Simulation summary

crystal & space group & method & result & observed \\
\hline
21R-silicon carbide & - & r²SCAN & electron density-of-states effective mass 1.7 m0; NC (300 K) 5.5e+19 cm⁻³; energy offset of the second conduction band from the first 0.25 eV; mh* 1.2 m0; density of states effective mass of holes 2.4 m0; effective DOS Nv (T = 300 K) 9.2e+19 cm⁻³ & SiC (phase not stated): hole mass = 1 m_e (mean value) \\
EuReH9 & Cmcm & r²SCAN & electron density-of-states effective mass 0.59 m0; NC (300 K) 1.1e+19 cm⁻³; CB1–CB2 separation within the CBM spin channel 0.84 eV; energy of the opposite-spin conduction band minimum above the CBM 0.35 eV; mh* 21 m0; density of states effective mass of holes 10 m0 & - \\